Computed values

With r2SCAN, we obtain for SrMgSn2 (P4/mmm) a tin 5s occupation number per atom of 1.7, a normalized first moment of the occupied Sn 5s projected density of states about EF of -7.01 eV, a tin 5p occupation number per atom of 3.3 and a normalized first moment of the occupied Sn 5p projected density of states about EF of -2.10 eV.

Calculations on CaHfAu₂ (P4/mmm) with r2SCAN yield an average atomic basin volume of calcium from Bader analysis of 14.2 Å³, an average atomic basin volume of hafnium from Bader analysis of 13.7 Å³ and an average atomic basin volume of gold from Bader analysis of 29.3 Å³.

Calculations on Sc4MgGe4 (Pnma) with r2SCAN yield a ΔHf of -0.83 eV per atom.

With PBEsol+DMFT, we obtain for a LaNiO₃(010) slab (C2/c) (t_film = 10.9 Å) a largest long-lived d-shell local moment in the paramagnetic state of 0.737 μB, a maximum equal-time d-shell moment of 1.356 μB and a mass enhancement factor of 4.009.

With r2SCAN, we obtain for Ca₄Ni₂RhC₅ (C2/m) an absorptive part of the interband relative permittivity at 0.5 eV of 4.8, an absorptive part of the interband relative permittivity at 0.75 eV of 10, an absorptive part of the interband relative permittivity at 1 eV of 7.4, an absorptive part of the interband relative permittivity at 1.25 eV of 10, an absorptive part of the interband relative permittivity at 1.5 eV of 9.5 and an absorptive part of the interband relative permittivity at 2 eV of 12.

Calculations on RbCdCl3 (Pnma) (at 300 K) with r2SCAN+rVV10 yield a 50% quantile of the κL-weighted phonon frequency distribution for a 100 nm grain size of 35 cm^-1 and a 90% quantile of the κL-weighted phonon frequency distribution for a 100 nm grain size of 90 cm^-1.

Calculations on IrAsS₄ (C2/m) with r2SCAN+rVV10 yield a high-frequency edge of the phonon DOS of 389 cm^-1, a first moment of the normalized phonon density of states of 252 cm^-1, a ΘD from the first moment of the phonon DOS of 483 K, a widest phononic band gap of 0 cm^-1, a zero-point energy correction of 46.8 meV atom⁻¹ and a specific heat cv at 298 K of 0.331 J/g·K.

With r2SCAN, we obtain for Ca3MoN3 (P63/m) a principal component of the electric field gradient at the calcium site of 3.40 ×10²¹ V/m², an asymmetry parameter η of the Ca EFG tensor of 0.28, an abs(CQ) for Ca of 3.35 MHz, a highest-frequency Ca NQR line of 0.713 MHz, a principal component of the electric field gradient at the molybdenum site of 28.2 ×10²¹ V/m² and an asymmetry parameter η of the Mo EFG tensor of 0.00.